Calculated properties

MoRuP2 (space group P63/mmc) by r2SCAN meta-GGA -> permittivity at 633 nm (ε1) 6.2, permittivity at 633 nm (ε2) 19
Ge4Ir2La3Pt2 (space group #71) by r2SCAN meta-GGA -> permittivity at 633 nm (ε1) 4.3, permittivity at 633 nm (ε2) 13
BaAu2ZnIn (space group I-4m2) by r2SCAN meta-GGA -> permittivity at 633 nm (ε1) -9.6, permittivity at 633 nm (ε2) 18
La3Ni2Zn7 (space group R-3m) by r2SCAN meta-GGA -> permittivity at 633 nm (ε1) -6.2, permittivity at 633 nm (ε2) 26
Ge2IrRu (space group #26) by r2SCAN meta-GGA -> permittivity at 633 nm (ε1) 15, permittivity at 633 nm (ε2) 15
CdGe2Y2 (space group #127) by r2SCAN meta-GGA -> permittivity at 633 nm (ε1) 13, permittivity at 633 nm (ε2) 19
Hf2ZrPtAu2Al3 (space group Amm2) by r2SCAN meta-GGA -> permittivity at 633 nm (ε1) 6.8, permittivity at 633 nm (ε2) 21
Pd4Sr3Zn2 (space group #12) by r2SCAN meta-GGA -> permittivity at 633 nm (ε1) -2.1, permittivity at 633 nm (ε2) 15